First-principles data

columbite Nb2MgO6 / DFT (r2SCAN) / temperature derivative of thermal pressure in the a direction at 300 K: 2.9 MPa/K / thermal pressure slope ∂P_th/∂T along b at 300 K: 2.5 MPa/K / thermal pressure coefficient along the c axis at 300 K: 2.9 MPa/K
AlB2-type YB2 (space group P6/mmm, no. 191) / DFT (r2SCAN) / temperature derivative of thermal pressure in the a direction at 300 K: 3.2 MPa/K / thermal pressure slope ∂P_th/∂T along b at 300 K: 3.2 MPa/K / thermal pressure coefficient along the c axis at 300 K: 3.5 MPa/K